Computed values

Task: estimate the DFT-r2SCAN result for the (100) surface of ZrMoO4 (Cmmm) (6.7 Å film).
Answer: electronic density of states near the Fermi level (within about 0.2 eV) 0.252 states/eV per atom, spin polarization around the Fermi energy 100 % and largest atomic spin magnetic moment 1.150 Bohr magnetons

Q: What does DFT-r2SCAN give for tetragonal Ir₅Mg₂B₂As (P4/mbm)?
A: The Ir–B nearest-neighbor distance is 2.16 Å, the Ir–As nearest-neighbor distance is 2.60 Å and the Mg–B nearest-neighbor distance is 2.66 Å.

Q: What does DFT-r2SCAN give for a (001) slab of monoclinic MnCr₃Zr₂ (C2/m) (terminated by a half layer of Mn over Zr)?
A: The direction-averaged surface stress (tensile positive) is 0.2 N/m.

Q: What does DFT-r2SCAN give for the (210) surface of ZrFe3Co8Al4 (Pm-3m)?
A: The surface formation energy is 2.57 J m-2.